Computed values

| Formula | Space group | Theory | Result | lab value |
|---|---|---|---|---|
| NaTlO<sub>2</sub>(10-14) [R-3m] on top of Si(111) [Fd-3m] | - | r2SCAN+rVV10 | interface separation energy 3.49 J m-2; shortest interatomic distance across the interface 1.60 Å; interface dipole potential step ΔV -1.19 eV | - |
| 1T-TiTe2 | P-3m1 | HSEsol | E<sub>form</sub> -0.84 eV/atom | formation enthalpy -50.9 kcal/mol |